LaSbO₄ (lanthanum orthoantimonate) (P2₁/c, no. 14) by DFT-r2SCAN -> minimum Sb–O interatomic distance 1.93 Å, minimum La–O interatomic distance 2.39 Å